Crystal	Space group	Functional	Cell volume V [Å³]	Number of formula units Z
TaNbPd6	P-6m2, hexagonal	PET-OMat-S (machine-learned potential)	124.6	1